DFT results

According to r2SCAN+rVV10 with HSE06 band edges, Ge(110) deposited on Ca3BiN(110) has an electron barrier from the substrate into the film of 0.14 eV.

At the r2SCAN+rVV10 with HSE06 band edges level, BiPO4(10-10) deposited on AlSb(110) shows an electron barrier from the substrate into the film of 0.0658 eV.

Experimentally, the interface of SiC with GaN has a conduction band offset of 0.62 eV (in size, on 6H-SiC, type-II). At the HSE06 level, cubic GaN(111)A deposited on SiC(111)B [F-43m], lattice match 3 (remark: not checked against measurements) shows an electron barrier from the substrate into the film of 0.56 eV.

According to r2SCAN+rVV10 with HSE06 band edges, CuGaSe2(110) deposited on cubic ZnS(110) (remark: this method missed its lab check) has an electron barrier from the substrate into the film of -0.74 eV.

In experiments on the interface of Ge with InP, the conduction band offset is 0.04 eV (Ge's edge is the higher, (110) face, amorphous Ge on InP(110), photoemission). According to r2SCAN+rVV10 with HSE06 band edges, InP(110) deposited on Ge(110) (remark: this method missed its lab check) has an electron barrier from the substrate into the film of -0.20 eV.

Experiment gives the interface of InP with GaAs a conduction band offset of 0.43 eV (in size). According to r2SCAN+rVV10, InP(110) deposited on GaAs(110) (remark: this method missed its lab check) has an electron barrier from the substrate into the film of -0.17 eV.